Formula; Space group; System; Method; Seebeck coefficient S at T = 300 K and doping concentration 1e+18 cm⁻³ [μV K⁻¹]; Seebeck coefficient S at T = 300 K and doping concentration 1e+19 cm⁻³ [μV K⁻¹]; Seebeck coefficient S at T = 300 K and doping concentration 1e+20 cm⁻³ [μV K⁻¹]; Seebeck coefficient S at T = 300 K and doping concentration 1e+21 cm⁻³ [μV K⁻¹]
ordered Mg0.5Cd0.5Te; P-4m2; hole transport; HSE06 + spin-orbit coupling; 502; 308; 135; 39